DFT results

Formula  Symmetry  System  Theory  V/N [Å3/atom]
hexagonal AuZn5  P-62m  at 5 GPa  r2SCAN  13.9